DFT results

iridarsenite (iridium diarsenide) in P21/c, (100) slab by r2SCAN+rVV10 → surface ionization potential (IP) 5.34 eV